Computed values

## CuNi3O6 (P-1), double counting: following, bands: r2scan, kelvin: 600
r2SCAN+DMFT at 600 K, paramagnetic results
DMFT gap in the paramagnetic phase: 0.0 eV
long-lived local magnetic moment (DMFT): 0.88 Bohr magnetons
equal-time local moment from DMFT: 1.317 Bohr magnetons

## Na3Bi2NpTe6 (C2/m)
r2SCAN+rVV10 results
electron effective mass m_e* along the a direction: 0.64 m_0
effective electron mass in the b direction: 0.65 m_0
effective mass of electrons along the ab-plane normal: 4.2 m_0

## LiMnSe2(1 1 4) slab (I-42d)
DFT (r2SCAN) results
γ_surf: 0.40 J/m2

## Ba2Sn (Pnma), H at an interstitial site (H_i)
r2SCAN with HSE06 band edges results
remark: further charges may be stable
(+1/−1) level relative to the valence band maximum: 0.04 eV
(+1/−1) level's depth below the conduction band minimum: 0.32 eV

## ThOSe (thorium oxyselenide) (P4/nmm)
r2SCAN with spin–orbit coupling results
remark: The undoped crystal's own electrons and holes change the coefficient by 10 μV/K or more up to 10¹⁸ per cm³ at 900 K, and the second set's often at heavier doping and lower temperature too. Those values hang on the gap, and on giving electrons and holes the same relaxation time. r2SCAN usually makes a gap too narrow. HSE06 gives these bands a gap of 1.36 eV
electrical conductivity per relaxation time σ/τ of the undoped material at 600 K: 0.00015 ×10¹⁸ per Ω m s
electrical conductivity per relaxation time σ/τ of the undoped material at 900 K: 0.0077 ×10¹⁸ per Ω m s

## P-3m1 ZrSe2(0001) on P-4m2 AlGaAs2(112) [zincblende (110)]
r2SCAN+rVV10 results
work of separation (WoS): 0.244 J/m2
shortest interfacial contact distance: 3.48 Å
interface dipole: 0.154 eV

## MgSiAsP (I2_12_12_1), electron carriers
r2SCAN with spin–orbit coupling results
peak relaxation-time-normalized power factor at 300 K with S at least 100 μV K⁻¹ in absolute value: 2.6 ×10¹⁰ W/(m K² s)
peak relaxation-time-normalized power factor at 600 K with S at least 100 μV K⁻¹ in absolute value: 17 ×10¹⁰ W/(m K² s)
peak relaxation-time-normalized power factor at 900 K with S at least 100 μV K⁻¹ in absolute value: 35 ×10¹⁰ W/(m K² s)

## ScB4 (P4/mbm)
DFT (LDA) results
K_0: 192 GPa

## Mg2Ir5AlB2 (P4/mbm)
DFT (r2SCAN) results
magnetization M: 0.00 μ_B/atom

## Ba6Ag5Ga (Immm)
DFT (r2SCAN) results
calculated energy gap: 0.00 eV

## BaCaZn2Sn2 (P-3m1)
DFT-PBEsol results
single-crystal elastic constant C33: 44.10 GPa
single-crystal elastic constant C44: 33.75 GPa
isotropically averaged Drude plasma energy: 2.882 eV
basal-plane Drude plasma energy ħω_p: 3.063 eV
direction-averaged ρλ: 39.40 10⁻¹⁶ Ω m²
(ρλ)_ab: 36.70 10⁻¹⁶ Ω m²

## CaMg5 (F-43m)
DFT (r2SCAN) results
average net Bader charge per Ca atom: 1.26 e

## Y3IrPd2 (Cmmm)
DFT (r2SCAN) results
formation energy from the elements: -0.91 eV per atom

## copper aluminate spinel, +1% strain along the [001] axis, no transverse cell relaxation
CHGNet 0.3.0 (machine-learned potential) results
strain energy: 0.663 meV/atom
σ_uniaxial (tensile > 0): 2.319 GPa

## GeSi5 (I-4m2), -3% strain applied along the [110] axis
HSE12s results
calculated energy gap: 0.63 eV

## TeO2(110) (P4_12_12)/GeSe(100) (Pnma) junction, lattice match 2
r2SCAN+rVV10 results
work of separation (WoS): 0.230 J/m2
shortest interfacial contact distance: 2.65 Å
interface dipole: -0.211 eV